C1 Mo1 N1 Ta1 (P63mc), P3m1 order with 25% unlike pairs
functional: vdW-DF2
remark: doubtful: it includes the strain energy of another functional's geometry
ΔE relative to the P3m1 ordered structure (12% unlike pairs): 12.64 meV atom⁻¹